First-principles data

With r²SCAN+rVV10, we obtain for Au3RuP3 (P21/m) a total spin moment of 0.00 μB/formula unit.
With r²SCAN+rVV10, we obtain for Ru2TiSb (I4/mmm) (remark: the magnetic order is undecided) a total spin moment of 0.98 μB/formula unit.